First-principles data

| formula | space group | case | functional | upper cut-off frequency enclosing 50% of the integrated spectral thermal conductivity κ(ω) for 100 nm grains [1/cm] | upper cut-off frequency enclosing 90% of the integrated spectral thermal conductivity κ(ω) for 100 nm grains [1/cm] |
|---|---|---|---|---|---|
| InAsS₄ | I4̄, No. 82 | evaluated at temperature T = 600 K | r²SCAN+rVV10 | 39 | 66 |
| Ag₂AlBS₄ | I4̄, No. 82 | evaluated at temperature T = 300 K | r2SCAN meta-GGA | 51 | 281 |
| SbB2O4F | P32 | at 600 K | r2SCAN meta-GGA | 63 | 595 |
| ZnIrAsO₆ | P3̄1c, No. 163 | evaluated at temperature T = 300 K | r2SCAN meta-GGA | 81 | 256 |
| CaMnSn | P4/nmm | at 600 K | r2SCAN meta-GGA | 60 | 153 |
| lead-tin yellow type I (Pb₂SnO₄) | P4₂/mbc, No. 135 | evaluated at temperature T = 600 K | r2SCAN meta-GGA | 35 | 278 |
| BiInTeO6 | P-31c | at 600 K | r2SCAN meta-GGA | 60 | 420 |
| AlCr₅S₈ | F4̄3m, No. 216 | evaluated at temperature T = 300 K | r2SCAN meta-GGA | 81 | 204 |
| Cu2CdGeTe3S | Cm | at 300 K | r²SCAN+rVV10 | 38 | 87 |
| LaFeTeO₆ | P3̄1c, No. 163 | evaluated at temperature T = 300 K | r²SCAN+U | 77 | 281 |
| bronze-phase TiO₂ | - | evaluated at temperature T = 600 K | r2SCAN meta-GGA | 99 | 423 |
| MnOSe | Pnma, No. 62 | evaluated at temperature T = 300 K | r²SCAN+rVV10 | 84 | 156 |
| Mg₂MnN₂ | C2/m, No. 12 | evaluated at temperature T = 300 K | r2SCAN meta-GGA | 122 | 314 |
| FeP₃O₁₁ | C2/c, No. 15 | evaluated at temperature T = 600 K | r²SCAN+U | 56 | 244 |
| CuMgO₂ | I4₁/amd, No. 141 | evaluated at temperature T = 300 K | r2SCAN meta-GGA | 147 | 396 |
| VP₂O₇ | C2/c, No. 15 | evaluated at temperature T = 600 K | r²SCAN+U | 90 | 627 |
| SrSiO₃ | Pna2₁, No. 33 | evaluated at temperature T = 600 K | r2SCAN meta-GGA | 58 | 505 |
| Cs₂HfS₃ | Cmcm, No. 63 | evaluated at temperature T = 300 K | r²SCAN+rVV10 | 63 | 304 |
| Ti2Pt2AlSb | I-42d | at 300 K | r2SCAN meta-GGA | 67 | 131 |
| KNaReH₉ | Pnma, No. 62 | evaluated at temperature T = 300 K | r2SCAN meta-GGA | 42 | 73 |
| CdAlSbTe | R3m, No. 160 | evaluated at temperature T = 600 K | r²SCAN+rVV10 | 55 | 98 |
| AgGa₅Se₄S₄ | P4̄2m, No. 111 | evaluated at temperature T = 300 K | r2SCAN meta-GGA | 54 | 113 |
| SmBi₂O₄I | P4/mmm, No. 123 | evaluated at temperature T = 600 K | r2SCAN meta-GGA | 70 | 312 |
| TbCuB5O10 | Ibam | at 600 K | r2SCAN meta-GGA | 126 | 734 |
| layered LiCoO₂ | R3̄m, No. 166 | evaluated at temperature T = 300 K | r²SCAN+U | 217 | 339 |
| RbZn(HSeO₃)₂Cl | P2/c, No. 13 | evaluated at temperature T = 300 K | r2SCAN meta-GGA | 39 | 190 |
| ZnS | P3m1, No. 156 | evaluated at temperature T = 600 K | r2SCAN meta-GGA | 68 | 139 |
| Ho(SeO₃)Cl | Pnma, No. 62 | evaluated at temperature T = 300 K | r2SCAN meta-GGA | 47 | 172 |
| CaCrO(PO₄) | C2/c, No. 15 | evaluated at temperature T = 600 K | r²SCAN+U | 150 | 718 |
| In₇RhGeO₈ | F4̄3m, No. 216 | evaluated at temperature T = 300 K | r2SCAN meta-GGA | 54 | 130 |
| CuAlTeSe | Cc, No. 9 | evaluated at temperature T = 300 K | r2SCAN meta-GGA | 46 | 113 |
| Cu₂HgGeTe₂Se₂ | C2, No. 5 | evaluated at temperature T = 300 K | r²SCAN+rVV10 | 42 | 96 |